| Crystal | Space group | System | Theory | Remark | Result | measured |
|---|---|---|---|---|---|---|
| LiVSi2O6 pyroxene | - | - | r2SCAN+U | - | second-order elastic constant C11 192 GPa; second-order elastic constant C12 109 GPa; second-order elastic constant C13 84.8 GPa; second-order elastic constant C22 197 GPa; second-order elastic constant C23 69.5 GPa; second-order elastic constant C33 295 GPa | - |
| ordered ScGa2.5Al0.5 | Pbam, No. 55 | - | r2SCAN meta-GGA | - | Bader partial charge averaged over Sc sites 1.38 e; Bader partial charge averaged over Ga sites -0.61 e; Bader partial charge averaged over Al sites 0.32 e | - |
| Mn2CoPd3 | Cmmm, No. 65 | - | DFT (PBEsol) | - | atomic volume 14 Å³/atom | - |
| Ta5Cr4Mn | P4/mmm, No. 123 | - | r2SCAN meta-GGA | - | ε2 at 0.5 eV excluding the intraband (Drude) term 42; ε2 at 0.75 eV excluding the intraband (Drude) term 43; ε2 at 1 eV excluding the intraband (Drude) term 38; ε2 at 1.25 eV excluding the intraband (Drude) term 23; ε2 at 1.5 eV excluding the intraband (Drude) term 20; ε2 at 2 eV excluding the intraband (Drude) term 23 | - |
| Np2Rh2In | P4/mbm, No. 127 | - | r2SCAN meta-GGA | - | bulk modulus B0 105 GPa | - |
| Co2VTe3 | P2_1/m, No. 11 | - | r2SCAN+rVV10 | - | DOS at EF 0.29 per eV per atom | - |
| La2MgFeC | P4/mmm | - | r2SCAN meta-GGA | - | optical dielectric constant (real part, 633 nm) -1.6; imaginary relative permittivity (2nk) at 633 nm 17 | - |
| TaNi2Te2Se | P2_1/m, No. 11 | - | r2SCAN+rVV10 | - | CIELAB lightness L* 69; a* coordinate in CIELAB color space 1; b* (CIELAB color) -2; C*ab 2 | - |
| BeCd6Te7 | R3, No. 146 | - | r2SCAN meta-GGA | - | calculated band gap Eg 1.4 eV | - |
| RbNa2CuS2 | I4/mmm | - | r2SCAN+rVV10 | - | splitting of the top two valence bands 0.00 eV | - |
| F-43m ZnSe(110) on P-4m2 AlInP2(100) [zincblende (110)] | - | - | r2SCAN+rVV10 | not checked against measurements | valence band offset (ZnSe relative to AlInP2) -0.30 eV; conduction band offset (ZnSe relative to AlInP2) -0.33 eV | - |
| ZnIn2Bi | R3m, No. 160 | - | r2SCAN+rVV10 | - | optical dielectric constant (real part, 633 nm) -20; imaginary relative permittivity (2nk) at 633 nm 23 | - |
| NbVPd2 | P4/mmm, No. 123 | keeping the TaNbPd2 lattice | DFT (PBEsol) | - | mean density of states in a window of roughly ±0.2 eV centred on EF 0.990 states/eV per atom; ⟨vF⟩ 3.676 10⁵ m/s | - |
| hexagonal lanthanum phosphate | - | n-type conduction | r2SCAN + spin-orbit coupling | The electrons are so heavy that they may hop rather than move in bands, which the calculation assumes | thermoelectric power (TEP) at 300 K with doping of 1e+18 per cubic centimetre -860 μV K⁻¹; thermoelectric power (TEP) at 300 K with doping of 1e+19 per cubic centimetre -661 μV K⁻¹; thermoelectric power (TEP) at 300 K with doping of 1e+20 per cubic centimetre -463 μV K⁻¹; thermoelectric power (TEP) at 300 K with doping of 1e+21 per cubic centimetre -265 μV K⁻¹ | - |
| β-Ga2O3 | C2/m | Mg on Ga's site next to interstitial Ga | HSE06 hybrid DFT | - | binding energy (positive = bound) for Fermi level at the host's own trapped hole's level 0.95 eV; binding energy (positive = bound) for Fermi level in the middle of the gap 1.66 eV; binding energy (positive = bound) for Fermi level at the conduction band minimum 0.47 eV; binding energy (positive = bound) for neutral pair from neutral constituents 3.86 eV | - |
| kagome metal CsTi3Bi5 | - | - | r2SCAN+rVV10 | - | absolute value of the nuclear quadrupole coupling constant of titanium 36.0 MHz; highest-frequency Ti NQR line 7.63 MHz | - |
| alphaII-vanadyl phosphate | - | vanadium-site Ti | r2SCAN+rVV10 with HSE06 band edges | further charges may be stable | zero-phonon line energy E_ZPL for capture of an electron by the defect with charge 0 2.17 eV; Franck–Condon relaxation energy on electron trapping by the 0 charge state 1.26 eV; average phonon energy ⟨ħω⟩ for electron trapping at a defect of charge 0 68 meV; HR factor S, lower limit (e⁻ capture, charge state 0) 18.7; classical NMP barrier (e⁻ capture, initial charge state 0) 0.16 eV; PL peak position for radiative electron capture by the 0 charge state 0.91 eV | - |
| LaCoPb | P4/nmm, No. 129 | - | MACE-MPA-0 (machine-learned potential) | - | stiffness matrix element C44 10.41 GPa; ν_VRH 0.325 | - |
| Ti2Pt2InBi | I-42d, No. 122 | - | r2SCAN meta-GGA | - | electron effective mass m* 1.30 m_e | - |
| CuPdSe2 | P-1, No. 2 | - | r2SCAN meta-GGA | - | CIELAB lightness L* 71; a* coordinate in CIELAB color space -2; b* (CIELAB color) 3; C*ab 3 | - |
| Co3Ga3Ge | R-3m, No. 166 | - | r2SCAN meta-GGA | - | Bader partial charge averaged over Co sites -0.31 e; Bader partial charge averaged over Ga sites 0.33 e; Bader partial charge averaged over Ge sites -0.05 e | - |
| Na3BiSe4 | Cmmm, No. 65 | - | DFT (PBEsol) | doubtful | mean density of states in a window of roughly ±0.2 eV centred on EF 0.407 states/eV per atom | - |
| gamma-Ge3N4 | Fd-3m | -2.4% biaxial strain in the (110) plane | PBEsol+D3 | - | hole effective mass (harmonic mean over directions) 0.849 m_e; strain energy 22.49 meV/atom; mean biaxial stress (tension positive) -14.98 GPa | - |
| Ba2NdMoO6 | P-1, No. 2 | - | r2SCAN+U | - | average second-order on-site IFC of Ba atoms 86 N/m; average second-order on-site IFC of Nd atoms 237 N/m; average second-order on-site IFC of Mo atoms 446 N/m; average second-order on-site IFC of O atoms 149 N/m | - |
| Fe3CoPt2Ni2 | Pmmm, No. 47 | - | DFT (PBEsol) | - | atomic volume 12 Å³/atom | - |
| CaMg7Hg8O16 | C2/m, No. 12 | - | r2SCANh | - | atomic volume 14 Å³/atom | - |
| manganese orthotellurate (Mn3TeO6) | R-3, No. 148 | (11-20) facet | r2SCAN meta-GGA | - | surface formation energy 0.8 J m-2 | - |
| Ta3Co3Sb4(211) | I-43d, No. 220 | ISPIN = 1 | r2SCAN+rVV10 | may be polar | surface formation energy 1.6 J m-2 | - |
| CuAuAl2O4 | P-6m2, No. 187 | p-type conduction | HSE06 + spin-orbit coupling | - | peak thermoelectric power factor per relaxation time at 300 K 29 ×10¹⁰ W/(m K² s); peak thermoelectric power factor per relaxation time at 600 K 55 ×10¹⁰ W/(m K² s); peak thermoelectric power factor per relaxation time at 900 K 80 ×10¹⁰ W/(m K² s) | - |
| Sc5As4Te | Immm, No. 71 | neutral Sc vacancy defect, 2a site (0, 0, 0), Sc-rich conditions | r2SCAN meta-GGA | - | formation energy without structural relaxation 3.31 eV; variation of the total magnetic moment 0.0 Bohr magnetons | - |
| W2OF8 | P1, No. 1 | - | r2SCAN+U+rVV10 and HSE06 | - | highest LO frequency of the IR-active modes 925 cm^-1 | - |
| titanium dioxide (TiO2) | Pca2_1, No. 29 | keeping the HfO2 lattice | HSE06+BSE | - | ground-state direct-exciton binding energy 0.376 eV; refractive index at λ = 589 nm from the Bethe–Salpeter equation 2.668 | unstrained TiO2 (phase not stated): refractive index 2.9 (at 488 nm, 298 K); unstrained TiO2 (rutile, P42/mnm): exciton binding energy 4 meV |